Simulation summary

BiCu3S3 in P212121 | SCAN | volume of the conventional unit cell 530.3 Å³ | number of formula units Z 4
hcp Ni in P63/mmc | LDA | volume of the conventional unit cell 20.21 Å³ | number of atoms in the cell 2
Mn2Rh2S5 in P-4m2 | r²SCAN+rVV10 | volume of the conventional unit cell 1293 Å³ | number of atoms in the cell 72
GaTaO3 in R3m | HSE06 | volume of the conventional unit cell (hexagonal axes) 191.4 Å³ | number of atoms in the cell 15 | volume per atom 12.76 Å³
Hf5Zr5Pt6 in Amm2 | r2SCAN | volume of the conventional unit cell 623.1 Å³ | number of formula units Z 2
Hf8Pd4As3P in Cm | PBEsol | volume of the conventional unit cell 574.4 Å³ | number of formula units Z 2
La4As2SbBi in P2/m | PET-OMAD-S (machine-learned potential) | volume of the conventional unit cell (8 atoms) 254.4 Å³
YAH (YAlO3) | PBE | volume of the conventional unit cell 120.8 Å³ | number of atoms in the cell 10
VMnFeGa in P-43m | SevenNet-0 (machine-learned potential) | volume of the conventional unit cell 190.2 Å³ | number of formula units Z 4 | volume per atom 11.89 Å³
Ba2AuIn3 in Cm | r²SCAN+SOC | volume of the conventional unit cell (Z = 2) 370.7 Å³
MgNi4S5 in P-6m2 | r²SCAN+rVV10 | volume of the conventional unit cell 1163 Å³ | number of atoms in the cell 80
NaBaOs2O6 in P4/mmm | r2SCAN | volume of the conventional unit cell (Z = 1) 122.4 Å³
stannite Cu2CdSnSe4 | PET-OMAD-S+D3(BJ) (machine-learned potential) | volume of the conventional unit cell (16 atoms) 370.6 Å³
NiAs in Cmc21 | PBEsol | volume of the conventional unit cell 332.9 Å³ | number of formula units Z 12
Ca2EuZn2Ga in I4/mmm | r2SCAN | volume of the conventional unit cell (Z = 4) 596.3 Å³ | volume per atom 24.85 Å³
Sn2(BO3)Br in P321 | PBE | volume of the conventional unit cell (7 atoms) 142.0 Å³